Crystal & Symmetry & System & Method & Remark & Result \\
\hline
Cu2InAlO4 & P2/m & external pressure of 1.5 GPa & DFT (LDA) & - & hole mass (harmonic mean over directions) 1.081 m_e \\
brownmillerite-type Ca2Al2O5 & - & external pressure of 4 GPa & DFT-PBEsol & doubtful & hole mass (harmonic mean over directions) 1.278 m_e \\
In2GaAlSb2As2 & P1 & - & DFT-r2SCAN & - & hole mass (harmonic mean over directions) 0.093 m_e; highest zone-centre vibration of the computed cell 338.1 cm⁻¹; energy of mixing from In2GaAlAs4 and In2GaAlSb4 in the I-4 structure 15.02 meV/atom \\
B6NP5 & Pmm2 & +1.5% equibiaxial strain in (001) & DFT-PBEsol & - & hole mass (harmonic mean over directions) 0.296 m_e; median energy of the optical transitions 6.025 eV; energy relative to the unstrained cell 5.794 meV/atom; mean in-plane stress, positive in tension 5.867 GPa \\